Calculated properties

Ra2BiCoO6 (Cm) | r²SCAN+U | density: 8.66 g/cm³ | energy above competing phases: 36 meV/atom | states at Fermi level: 0.10 per eV per atom